DFT results

According to PET-MAD-S 1.6+D3(BJ) (machine-learned potential), an ultrathin sheet of Bi2Te3 (R-3m, No. 166) (3 layers) has a cleavage energy of 0.3 J/m².